1. NbAlSr$_2$O$_6$ (P4/mmm, #123), P4/mmm ordering, 67% unlike pairs: MACE-MPA-0 (machine-learned potential) energy relative to the Fm$\bar{3}$m ordering 47.99 meV atom⁻¹